Simulation summary

KNaCl2 [R-3m] by hybrid DFT (HSE06) → calculated E_g^dir 6.56 eV
SrCoSeO6 [P312] by DFT (PBEsol) → ΔH_f -1.45 eV per atom
PtGe2 on an InAs (110) substrate by r²SCAN with HSE06 band edges (remark: this method failed a lab check: a barrier's change between two contacts on one III–V crystal; this method failed a lab check: a barrier's change between two nitrides or other such compounds on Si or Ge) → n-type SBH -0.244 eV, p-type SBH 0.493 eV
Te4Sb3AsCl4 [Cm], -3% biaxial strain in the (001) plane by DFT (LDA) → wavenumber of the lowest-lying optical phonon at the Brillouin zone centre (negative if imaginary) 41.21 1/cm
CuRuO4 [Cmmm, no. 65] by DFT (r2SCAN) → transparency bandwidth above the lowest plasmon energy 0.00 eV, hyperbolic bandwidth 0.03 eV, chroma C* 5, lightness index L* 73, a* (+ red, − green) 4, CIE 1976 colour parameter b* -2
C8H12ClNO2 [Cc] by r²SCAN+rVV10 → distance between the nearest hydrogen and oxygen atoms 0.98 Å, distance between the nearest hydrogen and nitrogen atoms 1.04 Å, distance between the nearest carbon and hydrogen atoms 1.08 Å, distance between the nearest carbon and oxygen atoms 1.23 Å, minimum C–C interatomic distance 1.38 Å, distance between the nearest hydrogen and chlorine atoms 2.06 Å
Ca2Pd2Cu [Immm, no. 71], neutral Pd on the Cu site, 30-atom cell, from the pure elements by DFT (PBEsol) → formation energy -0.48 eV
Ni3Si on a 6H-SiC (000-1) substrate by r²SCAN with HSE06 band edges (remark: this method failed its lab check) → n-type SBH 0.92 eV, p-type SBH 1.99 eV
Nb2Cr3Ga [R-3m, no. 166] by DFT (r2SCAN) → intensity reflection coefficient at 450 nm 56 %, intensity reflection coefficient at 550 nm 62 %, intensity reflection coefficient at 633 nm 60 %, intensity reflection coefficient at 650 nm 60 %
Fe4Co [I4/m], (101) surface by DFT (r2SCAN) → surface energy σ 2.79 J m-2
Bi2TeO6 [Cmce, no. 64], +2% uniaxial strain along [010] by MACE-MPA-0 (machine-learned potential) → strain-induced change in total energy 1.648 meV/atom, uniaxial stress (tension positive) 1.913 GPa
Cs2AgBi [Cmcm] by DFT (r2SCAN) → density 5.44 g/cm3, cohesion energy 2.06 eV per atom
VN on a Si (100) substrate by r²SCAN with HSE06 band edges (remark: this method failed its lab check) → n-type SBH 0.72 eV, p-type SBH 0.40 eV
Ti2Ni3Zn2 [R-3m, no. 166] by DFT (r2SCAN) → ⟨V_Bader⟩(Ti) 10.0 Å3, ⟨V_Bader⟩(Ni) 14.7 Å3, ⟨V_Bader⟩(Zn) 14.8 Å3
ScPtPd2 [P4/mmm] by SevenNet-0 (machine-learned potential) (remark: without LO-TO splitting) → top zone-centre optical mode 163 1/cm
NaLiPaTe3 [Cmcm, no. 63] by r²SCAN+rVV10 → density of states effective mass for electrons 9.0 m_0, effective density of states for electrons at T = 300 K 6.8e+20 cm⁻³, energy separation to the next conduction band of the same spin 0.00 eV, hole density-of-states effective mass 27 m_0, effective density of states in the valence band at 300 K 3.6e+21 cm⁻³, separation of the two highest valence bands in the VBM spin channel 0.00 eV
MgPdAuSn [F-43m, no. 216] by DFT (r2SCAN) → density of states at the Fermi level with spin-orbit coupling 0.26 per eV per atom
Ti2NbSb [Ama2] by PET-OMat-S (machine-learned potential) → bulk elastic modulus 122 GPa
Ca2LaZn4 [Immm, no. 71] by DFT (r2SCAN) → plasma frequency 3.61 eV, √⟨v_F²⟩ 4.15 ×10⁵ m/s, ρλ 16.8 ×10⁻¹⁶ Ω m², smallest principal plasma frequency 2.58 eV, ω_p,max 4.52 eV, best-axis ρλ 11.1 ×10⁻¹⁶ Ω m²
CuAlSiTe4 [I-4, no. 82] by WC → electron effective mass 0.56 m_0
Y4Ni3C5 [C2/m, no. 12] by DFT (r2SCAN) → Y 4d projected DOS at the Fermi level (states/eV per Y atom) 0.60, Ni 3d projected DOS at the Fermi level (states/eV per Ni atom) 0.46, C 2p projected DOS at the Fermi level (states/eV per C atom) 0.21
Cu2TiF8 [C2/m, no. 12] by r²SCAN+rVV10 shifted to the HSE06 gap → index of refraction along b at a wavelength of 589 nm 1.54, refractive index at 589 nm at 28° to the c axis 1.63, RI at 589 nm (vibration direction 15° from a) 1.65
MgTa2S4 [Imm2, no. 44] by HSE06 + SOC → electrical conductivity per relaxation time σ/τ of the undoped material at 300 K 0.00017 ×10¹⁸ per Ω m s, electrical conductivity per relaxation time σ/τ of the undoped material at 600 K 0.054 ×10¹⁸ per Ω m s, electrical conductivity per relaxation time σ/τ of the undoped material at 900 K 0.50 ×10¹⁸ per Ω m s
ScRu6As4 [P-6m2, no. 187] by DFT (r2SCAN) → principal EFG component V_zz at the Sc site -1.00 ×10²¹ V/m², η of the EFG at Sc 0.00, absolute value of the nuclear quadrupole coupling constant of scandium 5.33 MHz, position of the highest-frequency peak in the scandium NQR spectrum 1.14 MHz